First-principles data

DFT-r2SCAN predicts that CsFe6Co14As6 in P-3m1 has a bulk modulus B_0 of 119 GPa.

DFT-r2SCAN predicts that Li2SrSiS4 in I-42m has a bulk modulus B_0 of 47 GPa.

When CdSnO3 (phase not stated) is measured, the bulk modulus is 185 GPa. DFT-PBEsol gives rhombohedral cadmium metastannate a bulk modulus B_0 of 144 GPa.

DFT-r2SCAN gives Sr2Y2Sn2O in I4/mmm a bulk modulus B_0 of 54 GPa.

DFT-r2SCAN gives Co3Ir5 in C2/c a bulk modulus B_0 of 295 GPa.

DFT-r2SCAN predicts that Y2Fe5Ni3B2 in P6mm has a bulk modulus B_0 of 152 GPa.

DFT-r2SCAN predicts that RaPb2 in P-3m1 has a bulk modulus B_0 of 31 GPa.

DFT-r2SCAN predicts that half-Heusler NbRuSb in F-43m has a bulk modulus B_0 of 182 GPa.